First-principles data

Al₃Sn(BO₃)₄ [R32] | DFT-r2SCAN | total spin moment per formula unit: 0.00 μB